Calculated properties

According to r2SCAN, CN (Pnnm, no. 58) has a longest center-to-vertex distance in the N coordination polyhedron of 1.482 Å.
According to r2SCAN, ordered In0.5Al0.5N (Pmn2_1, no. 31) ([010] axis strained uniaxially by -0.8%) has a longest center-to-vertex distance in the N coordination polyhedron of 2.171 Å and a ⟨ε⊥⟩ of 0.255 %.